Calculations on BaNi$_2$P$_2$ in Fddd, #70 with DFT-r2SCAN yield a permittivity at 633 nm (ε1) of -4.0 and a permittivity at 633 nm (ε2) of 5.6.